Simulation summary

compound & symmetry & system & method & remark & result \\
\hline
LaZnIn2 & Cmcm, No. 63 & - & r2SCAN & - & bare plasma frequency ωpl 2.45 eV; root-mean-square Fermi velocity 4.16 ×10⁵ m/s; ρ0λ product 38.1 ×10⁻¹⁶ Ω m²; lowest Drude plasma frequency 2.15 eV; largest intraband plasma frequency 2.64 eV; figure of merit ρλ along the optimal transport axis 34.6 ×10⁻¹⁶ Ω m² \\
Fe9O10 & P-1, No. 2 & - & r2SCAN+U, with HSE06's ε∞ & - & total (electronic + ionic) dielectric constant 17 \\
C2H10F7N2Ta & C2/c & - & r2SCAN+rVV10 & - & average volume of nitrogen atoms by Bader partitioning 12.5 Å^3; average volume of hydrogen atoms by Bader partitioning 3.9 Å^3; average volume of tantalum atoms by Bader partitioning 8.4 Å^3; average volume of carbon atoms by Bader partitioning 7.7 Å^3; average volume of fluorine atoms by Bader partitioning 15.7 Å^3 \\
Cu2InBS4 & I-4, No. 82 & - & HSE06 & - & high-frequency dielectric constant 6.70; refractive index 2.59; optical birefringence 0.018; normal-incidence reflectivity from ε∞ 0.196; electronic dipole polarizability 21.9 Å³ per formula unit \\
CuNbO3 & C2/m, No. 12 & - & r2SCAN & - & strongest infrared line wavenumber 762 cm⁻¹; maximum IR mode intensity 1462 km/mol; IR intensity summed over all modes 7196 km/mol; max. polar LO freq. 925 cm⁻¹ \\
Ta9MnFe10Sb10 & Pmm2, No. 25 & - & r2SCAN & - & atomic volume 17 Å3/atom \\
Rh2HfSn & I4/mmm, No. 139 & - & r2SCAN & - & electronic DOS at the Fermi energy 0.30 per eV per atom \\
Nb2Co2GaBi & I-42d, No. 122 & electrons & r2SCAN+SOC & The undoped crystal's own electrons and holes change the coefficient by 10 μV/K or more up to 10¹⁹ per cm³ at 900 K, and the second set's often at heavier doping and lower temperature too. Those values hang on the gap, and on giving electrons and holes the same relaxation time. HSE06 gives these bands a gap of 1.25 eV & thermopower at 600 K for a doping level of 1e+18 cm⁻³ -747 μV K⁻¹; thermopower at 600 K for a doping level of 1e+19 cm⁻³ -549 μV K⁻¹; thermopower at 600 K for a doping level of 1e+20 cm⁻³ -353 μV K⁻¹; thermopower at 600 K for a doping level of 1e+21 cm⁻³ -168 μV K⁻¹ \\